Calculated properties

r²SCAN predicts that SrMg2N2 (space group P-3m1) (at 300 K) has a κph of 11 W/(m K), a kL (no isotope scattering) of 11 W/(m K), a κph with boundary scattering for 100 nm grains of 6.5 W/(m K), a lattice thermal diffusivity (D_lat) of 4.6 mm²/s, a volumetric heat capacity at constant volume of 2.33 MJ/(m³ K) and a heat-capacity-weighted anharmonic phonon linewidth as a percentage of frequency of 1.6.